Computed values

Within LDA, AgAuCl6 (R-3, rhombohedral) (-0.5% biaxial strain in the (0001) plane) is found to have a cell volume per atom of 21.1 A^3/atom.